compound; symmetry; theory; result
Fe2CoPd; #123; EAM (force field); "volume of the conventional unit cell 50.00 Å³; number of atoms in the cell 4"
raspite-type PbWO4; -; r²SCAN+rVV10; volume of the conventional unit cell (Z = 4) 355.0 Å³
ScZrCu; I4mm; DFT (r2SCAN); volume of the conventional unit cell (Z = 2) 115.9 Å³
Nb3InBi; #129; r²SCAN+rVV10; volume of the conventional unit cell (Z = 4) 424.4 Å³
HfSe; P63/mmc; DFT (r2SCAN); "volume of the conventional unit cell 76.39 Å³; number of formula units Z 2"
IrSn4; Ccce; DFT-PBE; "volume of the conventional unit cell (20 atoms) 483.8 Å³; volume per atom 24.19 Å³"
KAlSe2O8; #12; DFT-PBEsol; "volume of the conventional unit cell 344.7 Å³; number of atoms in the cell 24"
KCdSbBr5Cl; #1; DFT-PBEsol; volume of the conventional unit cell (Z = 1) 308.7 Å³
PbRuO3Te; #38; DFT-PBEsol; volume of the conventional unit cell (12 atoms) 199.9 Å³
ordered Rb0.5K0.5SnSb; #99; vdW-DF-cx; volume of the conventional unit cell (6 atoms) 233.5 Å³
Fe2Ni2Al; #166; TM; volume of the conventional unit cell (hexagonal axes, Z = 3) 169.9 Å³
YAgSe2; #113; DFT (r2SCAN); "volume of the conventional unit cell 196.9 Å³; number of formula units Z 2"
CaPbZr2O6; #25; MACE-MPA-0 (machine-learned potential); "volume of the conventional unit cell (Z = 1) 150.5 Å³; volume per atom 15.05 Å³"
Ti5Cu2Ni; #139; r²SCAN+rVV10; "volume of the conventional unit cell 230.2 Å³; number of atoms in the cell 16"
hcp Ru; #194; GFN1-xTB (tight binding); volume of the conventional unit cell (2 atoms) 28.14 Å³
CuCrSnSe4; #74; DFT (r2SCAN); volume of the conventional unit cell (Z = 4) 618.5 Å³